Computed values

Te8S (space group C2, monoclinic), temperature: 300, bands: hse06, carriers: holes, doping: 19 / strained cells' levels (r2SCAN, without spin-orbit coupling) / holes' deformation potential: 3.0 eV
AuSbTe (space group P212121, orthorhombic) / strained cells' levels (r2SCAN, without spin-orbit coupling) / holes' deformation potential: 3.1 eV
ZrSnTe4 (space group Cmc21, orthorhombic) / strained cells' levels (r2SCAN, without spin-orbit coupling) / holes' deformation potential: 0.9 eV
HgIn2Se4 (space group P-42m), temperature: 600, bands: hse06, carriers: holes, doping: 19 / strained cells' levels (r2SCAN, without spin-orbit coupling) / holes' deformation potential: 1.4 eV
Na2ZnPtO4 (space group P2/c, monoclinic), temperature: 600, bands: hse06, carriers: holes, doping: 19 / strained cells' levels (r2SCAN, without spin-orbit coupling) / holes' deformation potential: 0.6 eV
Zn2VN3 (space group Cmc21, orthorhombic) / strained cells' levels (r2SCAN, without spin-orbit coupling) / holes' deformation potential: 1.1 eV
tetradymite (Bi2Te2S) / strained cells' levels (r2SCAN, without spin-orbit coupling) / holes' deformation potential: 4.7 eV